DFT results

- tetragonal Ni15Fe4As (P4/mmm): r2SCAN product of resistivity and electron mean free path along the least favourable axis 21.1 ×10⁻¹⁶ Ω m², transport spin polarisation 73 %
- PtCuAg2 (Pmm2): r2SCAN product of resistivity and electron mean free path along the least favourable axis 14.6 ×10⁻¹⁶ Ω m²
- tetragonal Fe5MoTi2B2 (P4/mbm): r2SCAN product of resistivity and electron mean free path along the least favourable axis 130 ×10⁻¹⁶ Ω m²
- tetragonal PtBi2O4 (P4/ncc): r2SCAN product of resistivity and electron mean free path along the least favourable axis 133 ×10⁻¹⁶ Ω m²